r²SCAN predicts that GaAsO3 (Pnma, #62) has a total magnetic moment of 0.00 μB per formula unit.

GGA-PBE predicts that La2Co2AlAs (lanthanum cobalt aluminum arsenide) (P4mm, #99) (remark: another spin order may be lower) has a magnetic moment per formula unit of 0.83 μB.

r²SCAN+U predicts that MnSeO3 (manganese selenite) (C2/m, #12) has a net magnetic moment of 0.00 μB/formula unit.

r²SCAN predicts that Mn2Co2Ta2O9 (manganese cobalt tantalum oxide) (P-3c1, #165) (remark: another spin order may be lower) has a magnetic moment of 16.00 μB/formula unit.

r²SCAN+rVV10 predicts that AgBOS (P21, #4) has a total magnetic moment per formula unit of 0.00 μB.

r²SCAN predicts that Ir5CuZn2B2 (iridium copper zinc boride) (P4/mbm, #127) has a net moment of 0.00 μB per formula unit.

r²SCAN predicts that the Y-Cr-Al compound YCr4Al8 (I4/mmm, #139) has a total magnetic moment per formula unit of 0.00 μB.

r²SCAN+D3(BJ)-ATM gives the Os-Pd compound OsPd8 (I4/mmm, #139) (remark: another spin order may be lower) a net magnetic moment of 3.54 μB/formula unit.

r²SCAN+rVV10 gives Ba5In4Te4S7 (Imm2) a total spin moment per formula unit of 0.00 μB.

LDA+SOC predicts that the W-Fe-Ir compound WFeIr2 (I4/mmm, #139) has a magnetic moment of 1.72 μB per formula unit.

optPBE-vdW gives CrNi2Te4 (chromium nickel telluride) (C2/m, #12) (remark: another spin order may be lower) a net moment of 2.34 μB per formula unit.

r²SCAN gives Pb2SnO4 (P42/mbc) a net magnetic moment of 0.00 μB/formula unit.

r²SCAN gives Co3Ga (P63/mmc) a net magnetic moment of 4.98 μB/formula unit.

HSEsol predicts that HoNi2Ge2 (holmium nickel germanide) (I4/mmm, #139) (remark: not the ground state) has a net moment of 4.90 μB per formula unit.

r²SCAN predicts that Nb4CN3 (P-6m2, #187) has a total magnetic moment of 0.00 μB per formula unit.

r²SCAN gives Li15SnSb2 (lithium tin antimonide) (P-3m1, #164) a magnetic moment per formula unit of 0.00 μB.

HSE predicts that MgGa2N2 (magnesium gallium nitride) (R-3m, #166) has a net moment of 0.00 μB/formula unit.

GGA-PBE gives MnFe2Co (P3m1) (remark: another spin order may be lower) a net magnetic moment of 1.51 μB/formula unit.

WC gives Ti2W2AgCu5 (P4mm) a magnetic moment per formula unit of 0.42 μB.

r²SCAN predicts that Ba2LaOsO6 (barium lanthanum osmium oxide) (R-3, #148) has a net magnetic moment of 0.00 μB per formula unit.

r²SCAN predicts that cubic double perovskite Sr2MnMoO6 (remark: other calculations of this phase find no net moment) has a net moment of 4.02 μB/formula unit.

r²SCAN+rVV10 gives SrRuH8 (Pmmn) a total spin moment of 0.00 μB per formula unit.

r²SCAN predicts that Sr3Rh2O7 (strontium rhodium oxide) (I4/mmm, #139) (remark: the magnetic order is undecided) has a magnetic moment of 2.19 μB per formula unit.

BEEF-vdW predicts that the Gd-Pd-Bi compound GdPdBi (F-43m, #216) (remark: in its own antiferromagnetic order) has a magnetic moment of 0.00 μB per formula unit.

r²SCAN predicts that LuBeC (lutetium beryllium carbide) (P42/mmc, #131) has a net moment of 0.00 μB per formula unit.

GGA-PBEsol gives the Mg-Ag-Sn compound MgAg6Sn (P4/mmm, #123) a total spin moment per formula unit of 0.00 μB.

r²SCAN+rVV10 gives Na2CaSbH (P4/mmm, #123) a net magnetic moment per formula unit of 0.00 μB.

r²SCAN gives the Fe-Co-Pd compound FeCo4Pd3 (I4/mmm, #139) (remark: another spin order may be lower) a magnetic moment of 11.55 μB/formula unit.

r²SCAN gives SrAl2ThO6 (R32) a total magnetic moment per formula unit of 0.00 μB.

SCAN+rVV10 predicts that Ta3Nb2CrC6 (tantalum niobium chromium carbide) (P3m1, #156) (remark: another spin order may be lower) has a total spin moment of 2.23 μB/formula unit.

r²SCAN+U gives Rb4SrMn3F12 (Im-3m) a magnetic moment of 0.00 μB per formula unit.

r²SCANh predicts that NaLi3Nb8O22 (sodium lithium niobium oxide) (P1, #1) has a net magnetic moment per formula unit of 0.00 μB.